compound; space group; theory; result
MgSiSe3; R-3, No. 148; r²SCAN; "unit cell volume (hexagonal axes) 638.0 Å³; number of formula units Z 6; volume per atom 21.27 Å³"
1T-zirconium disulphide; -; PBE0; unit cell volume (Z = 1) 77.46 Å³
In2SiSe4; I222, No. 23; r2SCAN+rVV10; unit cell volume (Z = 2) 402.8 Å³
YInAl2N4; R3m, No. 160; GGA-PBEsol; "unit cell volume (hexagonal axes) 261.1 Å³; number of formula units Z 3"